[r²SCAN] Co8Fe (I4/mmm): total magnetic moment per formula unit = 17.10 μB
[r²SCAN] Eu2BN2Br (R-3m) (remark: the magnetic order is undecided): total magnetic moment per formula unit = 14.00 μB